DFT results

Task: estimate the r²SCAN+rVV10 result for ScHfZnCd [P4mm].
Answer: unit cell volume (4 atoms) 77.70 Å³ and volume per atom 19.43 Å³

Task: estimate the DFT-PBEsol result for Sn2Ge3S2Se3 [R3m] (remark: doubtful: it relaxed to a cell whose proportions differ from the given one's by over 8%).
Answer: unit cell volume (hexagonal axes) 675.9 Å³ and number of formula units Z 3

Task: estimate the TM result for intermetallic TiRu₃ [Pm-3m].
Answer: unit cell volume 56.04 Å³ and number of formula units Z 1

Task: estimate the PBEsol+D3(BJ) result for rock-salt NaF.
Answer: unit cell volume 95.33 Å³ and number of atoms in the cell 8

Task: estimate the PBE+D3(BJ) result for the hafnium zirconium selenide HfZrSe₄ [P2₁/m].
Answer: unit cell volume 291.1 Å³, number of formula units Z 2 and volume per atom 24.26 Å³

Q: What does OFR2 give for LuBr₂I [Cmcm]?
A: The unit cell volume (16 atoms) is 483.5 Å³.

Q: What does DFT-r2SCAN give for the yttrium germanide YGe [Cmcm]?
A: The unit cell volume is 393.0 Å³ and the number of atoms in the cell is 16.

Task: estimate the DFT-r2SCAN result for NaInO2 [R-3m].
Answer: unit cell volume (hexagonal axes) 148.0 Å³ and number of atoms in the cell 12